DFT results

When CaCoN$_{3}$(010) surface (C2/m, monoclinic) (top layer CaCoN$_{3}$, then CaCoN$_{3}$) is calculated with r²SCAN, the tensile surface stress averaged over directions is 0.1 N/m.
When Ba$_{2}$YFe$_{3}$O$_{8}$(101) surface (P4/mmm, tetragonal) (top layer a half layer of O, then O and BaFe) is calculated with r2SCAN+U, the tensile surface stress averaged over directions is 1.8 N/m.
We ran r²SCAN on the (110) surface of C15 CaNi2 (Fd-3m) (ending in half a plane of Ni over CaNi) and found that its tensile surface stress averaged over directions is 0.8 N/m.
When TlCuHfS$_{3}$(010) surface (Cmcm, orthorhombic) (top layer Tl, then 2 S) is calculated with r²SCAN, the tensile surface stress averaged over directions is 0.2 N/m.
When the (001) surface of TbZrSb (I4/mmm) (ending in Tb over Sb) is calculated with r2SCAN+rVV10, the tensile surface stress averaged over directions is -0.6 N/m.
We ran r2SCAN+U on melilite-type Ba$_{2}$FeGe$_{2}$O$_{7}$(101) surface (top layer O, then Ba, 2 O, Ge and FeO) and found that its tensile surface stress averaged over directions is 0.3 N/m.
We ran r²SCAN on the (131) surface of Fe3Ni2Pd (Cmmm) (ending in Fe3Ni2Pd over Fe3Ni2Pd) and found that its tensile surface stress averaged over directions is 2.0 N/m.
We ran r²SCAN on ScInGa$_{2}$(111) surface (P4/mmm, tetragonal) (top layer ScInGa$_{2}$, then ScInGa$_{2}$) and found that its tensile surface stress averaged over directions is 2.6 N/m.
We ran r²SCAN on Co$_{2}$Pt$_{3}$(001) surface (I4/mmm, tetragonal) (top layer Pt, then Co) and found that its tensile surface stress averaged over directions is 1.7 N/m.
We ran r²SCAN on the (110) surface of BiRhS (P213) (ending in S over Rh) and found that its tensile surface stress averaged over directions is 0.8 N/m.
When the (110) facet of Ag$_{3}$(NO$_{3}$)$_{2}$(N$_{3}$) (Cmc2$_{1}$, orthorhombic) (top layer O, then O, N (out of AgNO), AgO (out of AgNO) and AgNO$_{2}$) is calculated with r²SCAN, the tensile surface stress averaged over directions is -0.2 N/m.
When MoNi$_{4}$(101) surface (I4/m, tetragonal) (top layer Ni, then Ni and Mo) is calculated with r²SCAN, the tensile surface stress averaged over directions is 2.1 N/m.